Calculated properties

PET-OMat-S (machine-learned potential) gives SrIr5 (space group No. 191) a cell volume V of 109.1 Å³, a number of formula units Z of 1 and a volume per atom of 18.19 Å³.

BLYP+D3(BJ) predicts that In3AlP3Sb (space group No. 39) has a cell volume V (32 atoms) of 852.8 Å³ and a volume per atom of 26.65 Å³.

PBEsol gives Ga2AlP3 (space group No. 119) a cell volume V (12 atoms) of 242.6 Å³.

r2SCAN+rVV10 gives ZnBe4Se5 (space group No. 5) a cell volume V (40 atoms) of 722.0 Å³.

LDA predicts that hexagonal close-packed nickel has a cell volume V (2 atoms) of 20.15 Å³.

r²SCAN gives CuMo7 (space group No. 123) a cell volume V of 122.7 Å³ and a number of formula units Z of 1.

optB86b-vdW predicts that YCBr (space group C2/m) has a cell volume V of 257.8 Å³ and a number of atoms in the cell of 12.

MACE-MPA-0 (machine-learned potential) predicts that CaLaCu2Pb2 (space group No. 164) has a cell volume V (Z = 1) of 147.6 Å³.